compound	space group	method	conventional cell volume (72 atoms) [Å³]
orthorhombic C6H5F3N2OS	Pnma	r2SCAN+rVV10	760.3